First-principles data

BiGeTaO6 (Pc) by r2SCAN+rVV10 → unit cell volume (18 atoms) 248.0 Å³, volume per atom 13.78 Å³
trigonal Li2BaSrSb2 (P-3m1) by N12 → volume of the unit cell 171.9 Å³, number of atoms in the cell 6, volume per atom 28.65 Å³
monoclinic BeSnPBi (Cc) by MACE-MPA-0 (machine-learned potential) → volume of the unit cell (16 atoms) 399.2 Å³, volume per atom 24.95 Å³
rhombohedral Mg3IrO6 (R-3) by r2SCAN meta-GGA → unit cell volume (hexagonal axes, Z = 6) 649.2 Å³
rhombohedral NiRhF6 (R-3) by r2SCAN+U → cell volume (hexagonal axes) 285.1 Å³, number of atoms in the cell 24
monoclinic Ga2Al2SbAs3 (Cm) by DFT (PBE) → conventional cell volume 403.4 Å³, number of formula units Z 2, volume per atom 25.21 Å³
CaAg2SnS4 (I-42m) by HSE06 hybrid DFT → volume of the conventional unit cell 414.5 Å³, number of formula units Z 2
orthorhombic Sc5As2S (Pnma) by r2SCAN+rVV10 → cell volume V (32 atoms) 600.0 Å³, volume per atom 18.75 Å³
monoclinic AgZnSO4F (C2/c) by DFT (PBEsol) → unit cell volume (32 atoms) 385.2 Å³, volume per atom 12.04 Å³
cubic TaP (tantalum phosphide) (Fm-3m) by optB88-vdW → conventional cell volume 130.3 Å³, number of formula units Z 4
tetragonal Th2SbO2I (P4mm) by MACE-MPA-0 (machine-learned potential) → unit cell volume (6 atoms) 129.9 Å³
A15 V3Au by PET-OMat-S (machine-learned potential) → unit-cell volume (Z = 2) 115.7 Å³